{"compound": "BaRuRhAs2 (barium ruthenium rhodium arsenide)", "space_group": "I-4m2", "method": "r2SCAN", "electrons per atom (filled shells, As 4s)": 1.7, "band centre from the Fermi level (filled shells, As 4s) [eV]": -11.98, "electrons per atom (filled shells, As 4p)": 3.8, "band centre from the Fermi level (filled shells, As 4p) [eV]": -4.26}
{"compound": "La3Ir2Ge3 (lanthanum iridium germanide)", "space_group": "Cmcm", "method": "r2SCAN", "electrons per atom (filled shells, Ge 4s)": 1.4, "band centre from the Fermi level (filled shells, Ge 4s) [eV]": -8.66, "electrons per atom (filled shells, Ge 4p)": 2.8, "band centre from the Fermi level (filled shells, Ge 4p) [eV]": -2.76}
{"compound": "Sr2Ag3 intermetallic", "space_group": "Immm", "method": "r2SCAN", "electrons per atom (filled shells, Ag 4d)": 9.9, "band centre from the Fermi level (filled shells, Ag 4d) [eV]": -4.90}
{"compound": "CsHS2O7", "space_group": "P-1", "method": "r2SCAN", "electrons per atom (filled shells, O 2p)": 4.8, "band centre from the valence band top (filled shells, O 2p) [eV]": -2.89}